Computed values

DFT-r2SCAN predicts that TiSnTeSSe2 (P1) has a maximum zone-centre vibrational frequency of the computational cell of 416.4 cm-1 and an energy relative to the composition-weighted average of TiSnS2Se2 and TiSnTe2Se2 in their C2 forms of 2.735 meV/atom.

GFN1-xTB (tight binding) gives Sn3SiGe4 (P-43m, No. 215) a maximum zone-centre vibrational frequency of the computational cell of 322.4 cm-1 and an energy relative to the composition-weighted average of SiGe and SnGe in their F-43m forms of -22.77 meV/atom.

DFT-r2SCAN gives caesium silver indium chloride double perovskite a maximum zone-centre vibrational frequency of the computational cell of 282.5 cm-1.

DFT-PBEsol predicts that Hf3VSi2 (Cmmm, No. 65) has a maximum zone-centre vibrational frequency of the computational cell of 366.7 cm-1.

DFT-PBEsol gives Rb2I3BrF2 (Amm2) (Amm2 order with 0% unlike pairs) a maximum zone-centre vibrational frequency of the computational cell of 301.7 cm-1 and an energy relative to the ordered I4mm structure of 20.66 meV/atom.